Simulation summary

formula  symmetry  case  theory  minimum optical phonon frequency ω_min at the Γ point (imaginary modes negative) [1/cm]
vulcanite copper(II) telluride  -  (001) in-plane biaxial strain of +4.5%, no out-of-plane cell relaxation  r2SCAN+D3(BJ)  71.75
rhombohedral Ag3AuSe2  R32  uniaxial [11-20] strain of -2%  PET-MAD-S 1.6 (machine-learned potential)  49.86